crystal  space group  system  functional  frequency at 50% cumulative lattice thermal conductivity [cm^-1]  frequency at 90% cumulative lattice thermal conductivity [cm^-1]
CdSiAsP  Cc  at 600 K  DFT (r2SCAN)  32  79